r2SCAN meta-GGA gives Ga₂ZnMo in I4/mmm, no. 139 a plasma energy of 2.16 eV, a v_F,rms of 5.53 ×10⁵ m/s, a λ × ρ_0 of 58.8 ×10⁻¹⁶ Ω m², a minimum plasma frequency of 2.04 eV, a plasma frequency along the direction where it is highest of 2.40 eV and a product of resistivity and electron mean free path along the most favourable axis of 53.6 ×10⁻¹⁶ Ω m².

r2SCAN meta-GGA gives InFe₂Sc₆ in Immm, no. 71 a plasma energy of 1.56 eV, a v_F,rms of 1.56 ×10⁵ m/s, a λ × ρ_0 of 36.4 ×10⁻¹⁶ Ω m², a minimum plasma frequency of 1.20 eV, a plasma frequency along the direction where it is highest of 1.83 eV and a product of resistivity and electron mean free path along the most favourable axis of 28.4 ×10⁻¹⁶ Ω m².

r2SCAN meta-GGA predicts that Sn₂Au₁₅Ca₂ in R-3m, no. 166 has a plasma energy of 4.26 eV, a v_F,rms of 6.38 ×10⁵ m/s, a λ × ρ_0 of 18.4 ×10⁻¹⁶ Ω m², a minimum plasma frequency of 3.85 eV, a plasma frequency along the direction where it is highest of 5.00 eV and a product of resistivity and electron mean free path along the most favourable axis of 14.4 ×10⁻¹⁶ Ω m².

r2SCAN meta-GGA predicts that GaMg₄Ba₅ in P4/mmm, no. 123 has a plasma energy of 3.11 eV, a v_F,rms of 4.41 ×10⁵ m/s, a λ × ρ_0 of 23.4 ×10⁻¹⁶ Ω m², a minimum plasma frequency of 2.24 eV, a plasma frequency along the direction where it is highest of 3.47 eV and a product of resistivity and electron mean free path along the most favourable axis of 19.1 ×10⁻¹⁶ Ω m².

r2SCAN meta-GGA predicts that Sr₂LiGe₃ in Pnnm, no. 58 has a plasma energy of 2.37 eV, a v_F,rms of 5.50 ×10⁵ m/s, a λ × ρ_0 of 48.6 ×10⁻¹⁶ Ω m², a minimum plasma frequency of 0.47 eV, a plasma frequency along the direction where it is highest of 3.63 eV and a product of resistivity and electron mean free path along the most favourable axis of 20.6 ×10⁻¹⁶ Ω m².

r2SCAN meta-GGA gives Ca₃Ge₂N₂ in P2₁/m, no. 11 a plasma energy of 2.60 eV, a v_F,rms of 6.25 ×10⁵ m/s, a λ × ρ_0 of 45.4 ×10⁻¹⁶ Ω m², a minimum plasma frequency of 0.50 eV, a plasma frequency along the direction where it is highest of 4.39 eV and a product of resistivity and electron mean free path along the most favourable axis of 16.0 ×10⁻¹⁶ Ω m².

r2SCAN meta-GGA predicts that Zn₈CuPt₂ in Immm, no. 71 has a plasma energy of 6.39 eV, a v_F,rms of 9.40 ×10⁵ m/s, a λ × ρ_0 of 12.0 ×10⁻¹⁶ Ω m², a minimum plasma frequency of 5.81 eV, a plasma frequency along the direction where it is highest of 7.26 eV and a product of resistivity and electron mean free path along the most favourable axis of 9.95 ×10⁻¹⁶ Ω m².

r2SCAN meta-GGA gives CuTi₂As₃ in P-4m2, no. 115 a plasma energy of 4.07 eV, a v_F,rms of 4.51 ×10⁵ m/s, a λ × ρ_0 of 15.4 ×10⁻¹⁶ Ω m², a minimum plasma frequency of 2.47 eV, a plasma frequency along the direction where it is highest of 4.67 eV and a product of resistivity and electron mean free path along the most favourable axis of 12.9 ×10⁻¹⁶ Ω m².

r2SCAN meta-GGA gives Zn₅La₂Si₃ in P-4m2, no. 115 a plasma energy of 2.69 eV, a v_F,rms of 4.04 ×10⁵ m/s, a λ × ρ_0 of 30.0 ×10⁻¹⁶ Ω m², a minimum plasma frequency of 2.33 eV, a plasma frequency along the direction where it is highest of 2.85 eV and a product of resistivity and electron mean free path along the most favourable axis of 26.7 ×10⁻¹⁶ Ω m².

r²SCAN+rVV10 gives SnSc₆Sb₅ in C2/m, no. 12 a plasma energy of 2.95 eV, a v_F,rms of 6.19 ×10⁵ m/s, a λ × ρ_0 of 36.7 ×10⁻¹⁶ Ω m², a minimum plasma frequency of 2.92 eV, a plasma frequency along the direction where it is highest of 2.98 eV and a product of resistivity and electron mean free path along the most favourable axis of 36.0 ×10⁻¹⁶ Ω m².

r2SCAN meta-GGA predicts that AuNiLa₂ in Pmn2₁, no. 31 has a plasma energy of 3.23 eV, a v_F,rms of 3.41 ×10⁵ m/s, a λ × ρ_0 of 17.7 ×10⁻¹⁶ Ω m², a minimum plasma frequency of 2.84 eV, a plasma frequency along the direction where it is highest of 3.64 eV and a product of resistivity and electron mean free path along the most favourable axis of 14.3 ×10⁻¹⁶ Ω m².

r2SCAN meta-GGA predicts that LaCo4Cu in P-6m2 has a plasma energy of 3.97 eV, a v_F,rms of 3.50 ×10⁵ m/s, a λ × ρ_0 of 13.5 ×10⁻¹⁶ Ω m², a minimum plasma frequency of 3.44 eV, a plasma frequency along the direction where it is highest of 4.87 eV and a product of resistivity and electron mean free path along the most favourable axis of 9.98 ×10⁻¹⁶ Ω m².